Simulation summary

Q: What does r²SCAN give for Ag$_2$BiCl$_6$K (space group No. 148) (remark: doubtful)?
A: The hole mass (harmonic mean over directions) is 4.212 m_e.

Task: estimate the r²SCAN result for In$_2$Sn (space group No. 12).
Answer: colour CIELAB (L*) 94, colour CIELAB (a*) 0.00, colour CIELAB (b*) 0.00 and colour CIELAB (C*) 1

Q: What does HSE06 give for BaCuLaS$_3$ (space group No. 62)?
A: The calculated least direct gap is 2.12 eV and the calculated band gap with spin-orbit coupling is 2.12 eV.

Task: estimate the HSE06 result for AgBr$_6$K$_2$Mn (space group No. 14).
Answer: sizes of the largest moments within atomic spheres (Mn) 4.31 μB and sizes of the largest moments within atomic spheres (Ag) 0.16 μB

Q: What does r²SCAN give for As$_2$BaRh (space group No. 42)?
A: The plasma frequency is 3.02 eV, the rms Fermi velocity is 4.04 ×10⁵ m/s, the resistivity times mean free path is 23.9 ×10⁻¹⁶ Ω m², the lowest plasma frequency is 1.07 eV, the highest plasma frequency is 3.82 eV and the resistivity times mean free path along best axis is 16.5 ×10⁻¹⁶ Ω m².

Task: estimate the r²SCAN+rVV10, corrected for spin-orbit coupling result for TlBiS2 (space group R-3m).
Answer: formation energy -0.4 eV per atom

Q: What does r²SCAN+rVV10 give for BaO$_6$SiTe (space group No. 149)?
A: The calculated band gap is 4.2 eV.

Q: What does r²SCAN give for Al$_7$AsP$_2$Sb$_4$ (space group No. 160)?
A: The density is 3.737 g/cm³, the mean distance to the nearest neighbour is 2.500 Å, the lattice constant a is 4.173 Å and the mean distance from the Al site to its 4 nearest neighbours is 2.562 Å.

Task: estimate the TASK result for ScAl2Ga2N5 (space group C2).
Answer: calculated band gap 4.2 eV

Q: What does r²SCAN with HSE06 band edges give for a vacancy on the Se sublattice in ordered ZnSe$_{0.5}$S$_{0.5}$ (space group No. 160) (Δμ at the growth limit of lowest defect ΔH$_f$)?
A: The formation energy with Fermi level in mid gap is 1.99 eV.

Q: What does r²SCAN+rVV10 give for the (201) face of RuSeTe (space group No. 198)?
A: The surface energy is 1.5 J/m².

Q: What does DD-RSH-CAM give for Nb on Sn's site in AlSnSbO6 (space group P-31c) (remark: further charges may be stable)?
A: The transition level above valence band (+1/0) is 3.99 eV.

Task: estimate the HSE06 result for N$_2$O$_{14}$S$_3$ (space group No. 9).
Answer: calculated band gap 4.0 eV

Task: estimate the r²SCAN+rVV10 result for C$_{10}$H$_{12}$N$_2$O$_2$ (space group No. 2).
Answer: mean Bader charge (C) 0.30 e, mean Bader charge (H) 0.10 e, mean Bader charge (O) -1.21 e and mean Bader charge (N) -0.84 e

Task: estimate the r²SCAN result for S$_8$V$_4$Zn (space group No. 216).
Answer: field gradient Vzz (Zn) 0.00 ×10²¹ V/m², field gradient Vzz (V) -0.45 ×10²¹ V/m², field gradient's asymmetry (V) 0.00, quadrupole coupling size (V) 0.563 MHz and highest NQR line (V) 0.121 MHz

Task: estimate the r²SCAN+rVV10 result for Sr2GaSbSe5 (space group Cmc21).
Answer: energy above hull 9 meV/atom, cohesive energy 3.93 eV/atom, density 5.25 g/cm³ and formation energy with spin-orbit coupling -1.349 eV/atom

Q: What does HSE06 give for a vacancy on the Cs sublattice in Cs$_3$LiO$_{16}$Ti$_7$ (space group No. 1) (1a position with (x, y, z) = (0, 0, 0)) (remark: further charges may be stable)?
A: The transition level above valence band (+2/-1) is 1.14 eV and the transition level below conduction band (+2/-1) is 3.42 eV.

Task: estimate the r²SCAN+rVV10 result for NaAuBr$_4$·2H$_2$O (space group No. 62).
Answer: shear modulus 6.8 GPa, Young's modulus 18.1 GPa, Poisson ratio 0.33, density 4.43 g/cm³, hydrostatic bulk modulus 17.3 GPa and universal anisotropy index 3.0

Task: estimate the r²SCAN result for AuCu$_4$Mg (space group No. 216).
Answer: field gradient Vzz (Mg) 0.00 ×10²¹ V/m², field gradient Vzz (Cu) -5.06 ×10²¹ V/m², field gradient's asymmetry (Cu) 0.00, quadrupole coupling size (Cu) 26.9 MHz, highest NQR line (Cu) 13.5 MHz and field gradient Vzz (Au) 0.00 ×10²¹ V/m²

Q: What does r²SCAN give for Ag$_5$La$_6$ (space group No. 71)?
A: The colour CIELAB (L*) is 78, the colour CIELAB (a*) is 1, the colour CIELAB (b*) is 5 and the colour CIELAB (C*) is 5.

Q: What does r²SCAN give for IrO$_5$Sr$_2$ (space group No. 62)?
A: The electrons per atom (filled shells, Ir 5d) is 6.0, the band centre from the valence band top (filled shells, Ir 5d) is -5.19 eV, the electrons per atom (filled shells, O 2p) is 5.0 and the band centre from the valence band top (filled shells, O 2p) is -2.85 eV.

Q: What does r²SCAN+rVV10 shifted to the HSE06 gap give for C$_4$H$_7$CdIN$_2$OS$_2$ (space group No. 14)?
A: The refractive index at long wavelengths is 1.88, the electronic permittivity is 3.53, the refractive index at 589 nm is 1.93, the birefringence at long wavelengths is 0.200, the birefringence at 589 nm is 0.220 and the Abbe number is 23.

Q: What does r²SCAN+rVV10 shifted to the HSE06 gap give for Cs$_4$I$_2$O (space group No. 139)?
A: The refractive index at long wavelengths is 1.73, the electronic permittivity is 3.00, the refractive index at 589 nm is 1.78, the birefringence at long wavelengths is 0.046, the birefringence at 589 nm is 0.060 and the onset of direct absorption at 1 per μm is 3.48 eV.

Q: What does r²SCAN, for the best-conducting or the mean polarisation give for Au$_3$CsTe$_3$ (space group No. 223) (remark: above a zero of ε1 at 0.84 eV that is too damped to count)?
A: The energy of the lowest plasmon for the best-conducting or the mean polarisation is 10.14 eV.

Task: estimate the r²SCAN+rVV10 result for the (110) face of Ba$_3$S$_5$Zr (space group No. 140) (outermost layer Ba$_2$S$_2$, subsurface BaS$_2$ and, on the other side, outermost layer BaS$_2$, subsurface Ba$_2$Zr$_2$S$_4$).
Answer: mean surface energy 0.75 J/m², filled surface states above valence top 0.35 eV, empty surface states below conduction bottom 0.16 eV and mean tensile surface stress averaged over directions 0.5 N/m

Task: estimate the r²SCAN result for Al$_6$Ni$_6$Ti (space group No. 71) (remark: metallic, and in good metals electrons carry most of the heat).
Answer: bulk over shear modulus 1.74, longitudinal sound speed 7.10 km/s, transverse sound speed 4.05 km/s, mean sound speed 4.50 km/s, Debye temperature 574 K and minimum lattice thermal conductivity 1.6 W/(m K)

Q: What does r²SCAN+rVV10 give for C$_{32}$H$_{16}$CuF$_{12}$N$_8$Sb$_2$ (space group No. 2)?
A: The states at the Fermi level per eV per atom of its element (Cu 3d) is 1.46, the states at the Fermi level per eV per atom of its element (Sb 5s) is 0.00, the states at the Fermi level per eV per atom of its element (Sb 5p) is 0.00, the states at the Fermi level per eV per atom of its element (C 2p) is 0.12, the states at the Fermi level per eV per atom of its element (N 2p) is 0.20 and the states at the Fermi level per eV per atom of its element (H 1s) is 0.00.

Q: What does r²SCAN give for AgAu$_2$Zn$_2$ (space group No. 12)?
A: The mean Bader basin volume (Ag) is 16.3 Å³, the mean Bader basin volume (Au) is 19.9 Å³ and the mean Bader basin volume (Zn) is 12.0 Å³.

Q: What does GW (G0W0@HSE06) give for tetragonal spinel copper chromite?
A: The calculated band gap is 2.7 eV.

Task: estimate the r²SCAN + spin-orbit coupling result for electrons in SrMgGe2O6 (space group C2/c).
Answer: Seebeck coefficient at 300 K (doping 1e+18 per cm³) -375 μV/K, Seebeck coefficient at 300 K (doping 1e+19 per cm³) -187 μV/K and Seebeck coefficient at 300 K (doping 1e+20 per cm³) -56 μV/K

Q: What does r²SCAN give for GeS$_4$Sc$_6$ (space group No. 63)?
A: The density is 3.79 g/cm³, the energy above competing phases is 14 meV/atom, the cohesive energy is 5.38 eV/atom and the states at Fermi level is 0.48 per eV per atom.

Task: estimate the HSE06 result for the (010) face of GaPSbSr$_2$ (space group No. 11) (6.6 Å thick).
Answer: calculated band gap 0.0 eV